Formula & Symmetry & Method & Computed Eg^SOC [eV] \\
\hline
orthorhombic Ca2Pd5Pt5 & #47 & r2SCAN meta-GGA & 0.00 \\
SnIrS3 & P21/m & HSE06 hybrid DFT & 0.00 \\
monoclinic Pd3Pt2Sb2 & #12 & HSE06 hybrid DFT & 0.00 \\